{"compound": "potassium trifluoromanganate (KMnF3)", "space_group": "Pnma", "system": "temperature: 300", "method": "Boltzmann equation in PET-OMat, on a structure that the potential relaxed and DFT didn't", "average phonon linewidth-to-frequency ratio at 300 K from the Boltzmann transport equation with a machine-learned interatomic potential [%]": 10.7}